Calculated properties

CaCo(AsO4)(OH) (space group P212121) was studied in r2SCAN+U, where its unit cell volume equals 399.2 Å³ and its number of formula units Z equals 4. LuCoC2 (space group Amm2) was studied in HSEsol, where its unit cell volume (Z = 2) equals 88.00 Å³.